Calculated properties

crystal & symmetry & system & method & remark & result \\
\hline
Pu$_2$Br$_5$ & P2$_1$/m & - & HSE06 & - & computed minimum direct energy gap 0.15 eV \\
CdZn$_2$S$_2$Te & Imm2 & - & LDA & - & hole effective mass (harmonic mean over directions) 0.498 m_e \\
TaPt$_9$Al$_2$ & P4/mmm & - & r²SCAN & - & EFG asymmetry (Ta) 0.00; zz component of the Al electric-field-gradient tensor in its principal axis system 0.13 ×10²¹ V/m²; EFG asymmetry (Al) 0.00 \\
Rh2TiSb & I4/mmm & - & r²SCAN & - & average QTAIM charge of Rh -0.72 e; average QTAIM charge of Ti 1.44 e; average QTAIM charge of Sb 0.01 e \\
CaIrN & P4$_2$/mmc & - & r²SCAN & - & Drude plasma energy ħΩ_p 5.89 eV; RMS Fermi velocity 8.72 ×10⁵ m/s; ρ·λ 12.7 ×10⁻¹⁶ Ω m²; minimum plasma frequency 2.23 eV; maximum plasma frequency 7.04 eV; best-axis ρλ 8.98 ×10⁻¹⁶ Ω m² \\
Fe2B2O5 & P-1 & - & r²SCAN+U & - & rate of change of the band gap with pressure 5.4 meV/GPa; computed band-gap deformation potential dE_g/d ln V -0.65 eV; computed direct-gap volume deformation potential a$_V$ 2.25 eV; volume dependence of the magnetic moment, ∂ln m/∂ln V 0.02; bulk modulus B 119 GPa \\
CuIn$_4$SbS$_8$ & R3m & holes & r²SCAN + spin-orbit coupling & The undoped crystal's own electrons and holes change the coefficient by 10 μV/K or more up to 10²⁰ per cm³ at 300 K, up to 10²⁰ at 600 K and up to 10²¹ at 900 K, and the second set's often at heavier doping and lower temperature too. Those values, of which some even have their sign reversed, hang on the gap, and on giving electrons and holes the same relaxation time. r2SCAN usually makes a gap too narrow. HSE06 gives these bands a gap of 0.36 eV & 300 K Seebeck coefficient when doped to 1e+18 carriers per cubic centimeter -25 μV K⁻¹; 300 K Seebeck coefficient when doped to 1e+19 carriers per cubic centimeter 38 μV K⁻¹; 300 K Seebeck coefficient when doped to 1e+20 carriers per cubic centimeter 228 μV K⁻¹; 300 K Seebeck coefficient when doped to 1e+21 carriers per cubic centimeter 71 μV K⁻¹ \\
zinc-blende AlAs & - & (311) surface & r²SCAN & may be polar & surface energy 1.1 J/m2 \\
K3Ni2O4 & P21/m & - & HSE06 & - & computed band-gap energy 2.2 eV \\
SbSO & I4/mmm & -1% uniaxial deformation along [110] & HISS & without LO-TO splitting & maximum zone-center phonon frequency (no LO-TO splitting) 568 cm⁻¹ \\
La$_3$CuAl$_3$Si$_2$ & P31m & gallium-on-silicon substitution (Ga$_\text{Si}$), 1 out of 6 & PET-OMAD-S (machine-learned potential) & - & substitution energy 0.2 eV \\
TlVTeO$_6$ & Ima2 & temperature: 300 & HSE06 & - & largest eigenvalue of the κ$_l$ tensor at 300 K (HSE06 + BTE) 2.43 W/(m·K); direction-averaged LTC in the isotopically pure limit at 300 K (phonon BTE at the HSE06 level) 1.74 W/(m·K); proportion of heat-carrying phonon scattering due to 4-phonon interactions at 300 K (Peierls-Boltzmann equation, HSE06 hybrid functional) 12.2 %; mean free path above which phonons carry half of the heat at 300 K (Boltzmann transport, HSE06) 2.3 nm; κ$_L$ along a at 300 K (HSE06, BTE) 2.43 W/(m·K); κ$_{lat}$ along the b axis at 300 K from the phonon Boltzmann equation in HSE06 1.62 W/(m·K) \\
ReMn$_2$CuSi$_5$ & Cm & non-spin-polarized & r²SCAN & - & average volume per atom 12 Å3/atom \\
YbIrSi & Pnma & - & r²SCAN & - & electron occupation of the 3p subshell per silicon atom 2.7; centre of gravity of the occupied Si 3p states with respect to the Fermi energy -3.74 eV \\
La2InSn2 & P4/mbm & - & r²SCAN & - & bulk elastic modulus 53 GPa \\
Rb2Au2Se3S & Amm2 & - & WC & - & average volume per atom 28 Å3/atom \\